Hf₂TaZn (P4/mmm, No. 123) / r²SCAN / number of 5d electrons per hafnium atom in filled states 3.2 / centre of gravity of the occupied Hf 5d states with respect to the Fermi energy -1.83 eV / number of 5d electrons per tantalum atom in filled states 4.0 / centre of gravity of the occupied Ta 5d states with respect to the Fermi energy -1.70 eV / number of 3d electrons per zinc atom in filled states 9.9 / centre of gravity of the occupied Zn 3d states with respect to the Fermi energy -7.28 eV
BaIrZn₂ (Cmcm, No. 63) / r²SCAN / number of 5p electrons per barium atom in filled states 6.0 / centre of gravity of the occupied Ba 5p states with respect to the Fermi energy -13.87 eV / number of 5d electrons per iridium atom in filled states 8.7 / centre of gravity of the occupied Ir 5d states with respect to the Fermi energy -2.19 eV / number of 3d electrons per zinc atom in filled states 10 / centre of gravity of the occupied Zn 3d states with respect to the Fermi energy -7.27 eV
K₆CaCl₈ (Fm-3m, No. 225) / r2SCAN+rVV10 / number of 3p electrons per potassium atom in filled states 6.0 / centre of gravity of the occupied K 3p states with respect to the top of the valence band -10.77 eV / number of 3p electrons per chlorine atom in filled states 5.8 / centre of gravity of the occupied Cl 3p states with respect to the top of the valence band -0.51 eV
Ca2BiIrO6 (R-3) / r²SCAN / number of 2p electrons per oxygen atom in filled states 5.1 / centre of gravity of the occupied O 2p states with respect to the top of the valence band -3.69 eV
NaLiWS₄ (Cmcm, No. 63) / r2SCAN+rVV10 / number of 5d electrons per tungsten atom in filled states 4.5 / number of 3p electrons per sulfur atom in filled states 4.7 / centre of gravity of the occupied S 3p states with respect to the top of the valence band -2.07 eV
CH₄NaO₇P₂Sm (P2₁/c, No. 14) / r2SCAN+rVV10 / number of 5d electrons per samarium atom in filled states 1.2 / centre of gravity of the occupied Sm 5d states with respect to the top of the valence band -3.28 eV / number of 1s electrons per hydrogen atom in filled states 0.5 / centre of gravity of the occupied H 1s states with respect to the top of the valence band -5.53 eV / number of 2p electrons per carbon atom in filled states 3.6 / centre of gravity of the occupied C 2p states with respect to the top of the valence band -4.01 eV
AlTi₂V₂S₈ (Imm2, No. 44) / r²SCAN / number of 3p electrons per aluminum atom in filled states 1.6 / number of 3d electrons per titanium atom in filled states 2.6 / centre of gravity of the occupied Ti 3d states with respect to the top of the valence band -3.26 eV / number of 3d electrons per vanadium atom in filled states 3.7 / centre of gravity of the occupied V 3d states with respect to the top of the valence band -2.01 eV / number of 3p electrons per sulfur atom in filled states 4.6
BaLaGe (Cmcm, No. 63) / r²SCAN / number of 5p electrons per barium atom in filled states 5.9 / centre of gravity of the occupied Ba 5p states with respect to the Fermi energy -14.13 eV / number of 5d electrons per lanthanum atom in filled states 2.2 / centre of gravity of the occupied La 5d states with respect to the Fermi energy -1.36 eV / number of 4f electrons per lanthanum atom in filled states 0.1 / centre of gravity of the occupied La 4f states with respect to the Fermi energy -0.90 eV
Sr2LaRuO6 (C2/m) / r²SCAN / number of 5d electrons per lanthanum atom in filled states 1.3 / centre of gravity of the occupied La 5d states with respect to the top of the valence band -2.90 eV / number of 4f electrons per lanthanum atom in filled states 0.3 / centre of gravity of the occupied La 4f states with respect to the top of the valence band -1.88 eV / number of 4d electrons per ruthenium atom in filled states 5.5 / centre of gravity of the occupied Ru 4d states with respect to the top of the valence band -4.05 eV
ordered Hf₀.₅Zr₁.₅Ir (Pmc2₁, No. 26) / r²SCAN / number of 5d electrons per hafnium atom in filled states 2.9 / centre of gravity of the occupied Hf 5d states with respect to the Fermi energy -2.35 eV / number of 4d electrons per zirconium atom in filled states 3.0 / centre of gravity of the occupied Zr 4d states with respect to the Fermi energy -2.37 eV / number of 5d electrons per iridium atom in filled states 7.9 / centre of gravity of the occupied Ir 5d states with respect to the Fermi energy -3.36 eV
BaRuSnP (P4/nmm, No. 129) / r2SCAN+rVV10 / number of 5p electrons per barium atom in filled states 6.0 / centre of gravity of the occupied Ba 5p states with respect to the Fermi energy -13.95 eV / number of 4d electrons per ruthenium atom in filled states 7.6 / centre of gravity of the occupied Ru 4d states with respect to the Fermi energy -2.88 eV / number of 5s electrons per tin atom in filled states 1.5 / centre of gravity of the occupied Sn 5s states with respect to the Fermi energy -7.14 eV
FeRh₂Pt₆ (P4₂/mnm, No. 136) / r²SCAN / number of 3d electrons per iron atom in filled states 6.4 / centre of gravity of the occupied Fe 3d states with respect to the Fermi energy -3.85 eV / number of 4d electrons per rhodium atom in filled states 8.2 / centre of gravity of the occupied Rh 4d states with respect to the Fermi energy -2.65 eV / number of 5d electrons per platinum atom in filled states 8.9 / centre of gravity of the occupied Pt 5d states with respect to the Fermi energy -3.58 eV
α-cerium dicarbide / r²SCAN / number of 5d electrons per cerium atom in filled states 1.9 / centre of gravity of the occupied Ce 5d states with respect to the Fermi energy -3.74 eV / number of 4f electrons per cerium atom in filled states 1.1 / centre of gravity of the occupied Ce 4f states with respect to the Fermi energy -0.62 eV / number of 2p electrons per carbon atom in filled states 2.9 / centre of gravity of the occupied C 2p states with respect to the Fermi energy -4.36 eV
Ca₃Ir₄Si₄ (I-43m, No. 217) / r²SCAN / number of 5d electrons per iridium atom in filled states 8.3 / centre of gravity of the occupied Ir 5d states with respect to the Fermi energy -3.31 eV / number of 3p electrons per silicon atom in filled states 3.1 / centre of gravity of the occupied Si 3p states with respect to the Fermi energy -3.68 eV
YSc2MgZn4 (R-3m) / r²SCAN / number of 4d electrons per yttrium atom in filled states 2.8 / centre of gravity of the occupied Y 4d states with respect to the Fermi energy -1.82 eV / number of 3d electrons per scandium atom in filled states 2.2 / centre of gravity of the occupied Sc 3d states with respect to the Fermi energy -1.53 eV / number of 3d electrons per zinc atom in filled states 9.9 / centre of gravity of the occupied Zn 3d states with respect to the Fermi energy -7.33 eV
Tl₂PbGeS₄ (P2₁/c, No. 14) / r2SCAN+rVV10 / number of 6s electrons per thallium atom in filled states 1.9 / centre of gravity of the occupied Tl 6s states with respect to the top of the valence band -4.05 eV / number of 6p electrons per thallium atom in filled states 0.9 / number of 6s electrons per lead atom in filled states 1.9 / centre of gravity of the occupied Pb 6s states with respect to the top of the valence band -6.73 eV / number of 6p electrons per lead atom in filled states 1.5
C18H18N2O (P21) / r2SCAN+rVV10 / number of 2p electrons per nitrogen atom in filled states 3.5 / centre of gravity of the occupied N 2p states with respect to the top of the valence band -5.12 eV
Rh₄InBi₁₂ (Im-3, No. 204) / r2SCAN+rVV10 / number of 4d electrons per rhodium atom in filled states 8.4 / centre of gravity of the occupied Rh 4d states with respect to the Fermi energy -2.76 eV / number of 5s electrons per indium atom in filled states 1.7 / centre of gravity of the occupied In 5s states with respect to the Fermi energy -4.55 eV / number of 5p electrons per indium atom in filled states 1.3 / number of 6s electrons per bismuth atom in filled states 1.8
TlAcSe₂ (R-3m, No. 166) / r2SCAN+rVV10 / number of 6s electrons per thallium atom in filled states 1.9 / centre of gravity of the occupied Tl 6s states with respect to the top of the valence band -4.34 eV / number of 6p electrons per thallium atom in filled states 0.9 / number of 6d electrons per actinium atom in filled states 1.8 / number of 5f electrons per actinium atom in filled states 0.4 / centre of gravity of the occupied Ac 5f states with respect to the top of the valence band -2.66 eV
Ni₂Pt₃Ge (Cmmm, No. 65) / r²SCAN / number of 3d electrons per nickel atom in filled states 8.8 / centre of gravity of the occupied Ni 3d states with respect to the Fermi energy -1.86 eV / number of 5d electrons per platinum atom in filled states 9.0 / centre of gravity of the occupied Pt 5d states with respect to the Fermi energy -3.84 eV / number of 4s electrons per germanium atom in filled states 1.5 / centre of gravity of the occupied Ge 4s states with respect to the Fermi energy -9.75 eV
Sc₈C₃S₄F (R-3m, No. 166) / r²SCAN / number of 2p electrons per fluorine atom in filled states 5.6 / centre of gravity of the occupied F 2p states with respect to the Fermi energy -9.20 eV
Sr6GaAl (I4/mmm) / r²SCAN / number of 4s electrons per gallium atom in filled states 1.8 / centre of gravity of the occupied Ga 4s states with respect to the Fermi energy -5.70 eV / number of 4p electrons per gallium atom in filled states 3.0 / centre of gravity of the occupied Ga 4p states with respect to the Fermi energy -1.11 eV / number of 3p electrons per aluminum atom in filled states 3.0 / centre of gravity of the occupied Al 3p states with respect to the Fermi energy -1.11 eV
YAg₆Ga₂ (P4/mmm, No. 123) / r²SCAN / number of 4p electrons per gallium atom in filled states 2.6 / centre of gravity of the occupied Ga 4p states with respect to the Fermi energy -2.90 eV
C8H7BrO3 (C2/c) / r2SCAN+rVV10 / number of 2p electrons per carbon atom in filled states 2.6 / centre of gravity of the occupied C 2p states with respect to the top of the valence band -5.35 eV / number of 1s electrons per hydrogen atom in filled states 0.6 / centre of gravity of the occupied H 1s states with respect to the top of the valence band -6.06 eV / number of 2p electrons per oxygen atom in filled states 4.5 / centre of gravity of the occupied O 2p states with respect to the top of the valence band -4.70 eV
ordered K₀.₅Li₀.₅Se (I-42d, No. 122) / r2SCAN+rVV10 / number of 3p electrons per potassium atom in filled states 6.0 / centre of gravity of the occupied K 3p states with respect to the Fermi energy -14.22 eV / number of 4p electrons per selenium atom in filled states 4.8 / centre of gravity of the occupied Se 4p states with respect to the Fermi energy -2.49 eV
Sc4Cu3Ga16 (P4/mmm) / r²SCAN / number of 4p electrons per gallium atom in filled states 2.2 / centre of gravity of the occupied Ga 4p states with respect to the Fermi energy -4.16 eV
Y7ScO12 (C2/c) / r²SCAN / number of 4d electrons per yttrium atom in filled states 1.2 / centre of gravity of the occupied Y 4d states with respect to the top of the valence band -1.95 eV / number of 3d electrons per scandium atom in filled states 1.1 / centre of gravity of the occupied Sc 3d states with respect to the top of the valence band -1.88 eV / number of 2p electrons per oxygen atom in filled states 4.9 / centre of gravity of the occupied O 2p states with respect to the top of the valence band -1.39 eV
Hf₂AlSi (Amm2, No. 38) / r²SCAN / number of 5d electrons per hafnium atom in filled states 3.2 / centre of gravity of the occupied Hf 5d states with respect to the Fermi energy -2.00 eV / number of 3p electrons per aluminum atom in filled states 2.3 / centre of gravity of the occupied Al 3p states with respect to the Fermi energy -3.16 eV / number of 3p electrons per silicon atom in filled states 3.0 / centre of gravity of the occupied Si 3p states with respect to the Fermi energy -3.41 eV
V₆GaAs (Pm-3, No. 200) / r²SCAN / number of 3d electrons per vanadium atom in filled states 4.0 / centre of gravity of the occupied V 3d states with respect to the Fermi energy -1.47 eV / number of 4s electrons per gallium atom in filled states 1.2 / centre of gravity of the occupied Ga 4s states with respect to the Fermi energy -7.36 eV / number of 4p electrons per gallium atom in filled states 2.8 / centre of gravity of the occupied Ga 4p states with respect to the Fermi energy -2.75 eV
Y₃Cu₂In (P4/mmm, No. 123) / r²SCAN / number of 5p electrons per indium atom in filled states 2.3 / centre of gravity of the occupied In 5p states with respect to the Fermi energy -2.13 eV
Mg2Al17 (R-3m) / r²SCAN / number of 3p electrons per aluminum atom in filled states 2.2 / centre of gravity of the occupied Al 3p states with respect to the Fermi energy -4.22 eV
AgCoCr4Se8 (F-43m) / r²SCAN / number of 4d electrons per silver atom in filled states 9.7 / centre of gravity of the occupied Ag 4d states with respect to the Fermi energy -3.77 eV / number of 3d electrons per cobalt atom in filled states 7.5 / centre of gravity of the occupied Co 3d states with respect to the Fermi energy -2.58 eV / number of 3d electrons per chromium atom in filled states 4.7 / centre of gravity of the occupied Cr 3d states with respect to the Fermi energy -1.96 eV